{"formula": "CsCaP", "sg": "P4/nmm", "xc": "DFT (r2SCAN)", "unit cell volume [Å³]": 209.3, "number of formula units Z": 2}
{"formula": "Zn3NF3", "sg": "Pm-3m", "xc": "DFT (r2SCAN)", "volume of the unit cell [Å³]": 76.30, "number of atoms in the cell": 7}
{"formula": "Ga2BAs2Sb", "sg": "Cm", "xc": "PBE+D3", "unit cell volume [Å³]": 259.8, "number of atoms in the cell": 12}
{"formula": "HfMoN2", "sg": "P-3m1", "xc": "DFT (PBEsol)", "unit cell volume [Å³]": 84.36, "number of atoms in the cell": 8}
{"formula": "Cu2SnBr6", "sg": "Cm", "xc": "r2SCAN+rVV10", "unit-cell volume (18 atoms) [Å³]": 489.2, "volume per atom [Å³]": 27.18}
{"formula": "Sc2SSe2", "sg": "Immm", "xc": "MACE-MPA-0 (machine-learned potential)", "volume of the unit cell (10 atoms) [Å³]": 234.5, "volume per atom [Å³]": 23.45}
{"formula": "L12 Pd3Mn", "xc": "DFT (PBE)", "unit cell volume (4 atoms) [Å³]": 60.30}
{"formula": "RuCo2Ni2Si10", "sg": "I4mm", "xc": "DFT (PBEsol)", "unit cell volume (Z = 2) [Å³]": 392.9}
{"formula": "Mg5Al", "sg": "P2/m", "xc": "DFT (PBE)", "volume of the conventional unit cell [Å³]": 260.6, "number of formula units Z": 2, "volume per atom [Å³]": 21.72}
{"formula": "HfNi2Si2", "sg": "I4/mmm", "xc": "PET-OMAD-S (machine-learned potential)", "unit cell volume (Z = 2) [Å³]": 132.6}
{"formula": "Ca2TiGeO6", "sg": "I4/m", "xc": "DFT (r2SCAN)", "conventional cell volume [Å³]": 216.4, "number of atoms in the cell": 20}
{"formula": "ordered In0.2Ga0.4Al0.4P", "sg": "Imm2", "xc": "GFN1-xTB (tight binding)", "unit-cell volume (20 atoms) [Å³]": 452.6, "volume per atom [Å³]": 22.63}
{"formula": "CaMnSi2O6", "sg": "C2", "xc": "DFT (r2SCAN)", "unit cell volume [Å³]": 479.6, "number of atoms in the cell": 40}
{"formula": "ordered Ta0.5Nb0.5Ru", "sg": "P4/mmm", "xc": "DFT (LDA)", "unit cell volume [Å³]": 61.29, "number of atoms in the cell": 4}
{"formula": "Au4Mo5O17", "sg": "P-1", "xc": "hybrid DFT (HSE06)", "unit cell volume (52 atoms) [Å³]": 1219}
{"formula": "CdHg6Se5Te2", "sg": "R3m", "xc": "DFT (LDA)", "conventional cell volume (hexagonal axes, 42 atoms) [Å³]": 1246}
{"formula": "Li4TaAs3", "sg": "Ibca", "xc": "DFT (r2SCAN)", "volume of the unit cell (Z = 8) [Å³]": 1302}
{"formula": "Co3Fe2Ni5", "sg": "P4/mmm", "xc": "SevenNet-0 (machine-learned potential)", "unit cell volume [Å³]": 110.7, "number of atoms in the cell": 10}
{"formula": "PbHfO3 (lead hafnate)", "sg": "Ima2", "xc": "DFT (r2SCAN)", "unit cell volume [Å³]": 844.2, "number of atoms in the cell": 60}
{"formula": "GeNb3C3Sn", "sg": "Pmm2", "xc": "rVV10", "cell volume V (8 atoms) [Å³]": 139.9, "volume per atom [Å³]": 17.49}
{"formula": "Cu3NbSe2S2", "sg": "Cmm2", "xc": "DFT (PBEsol)", "conventional cell volume [Å³]": 334.4, "number of atoms in the cell": 16}
{"formula": "MgIn2P2", "sg": "P63/mmc", "xc": "PET-OMat-S (machine-learned potential)", "volume of the conventional unit cell [Å³]": 233.6, "number of atoms in the cell": 10}
{"formula": "Rb2La4O4Te3", "sg": "I4/mmm", "xc": "DFT (r2SCAN)", "unit cell volume [Å³]": 673.1, "number of formula units Z": 2, "volume per atom [Å³]": 25.89}
{"formula": "InAl2P3", "sg": "Imm2", "xc": "DFT (r2SCAN)", "unit cell volume (12 atoms) [Å³]": 265.2}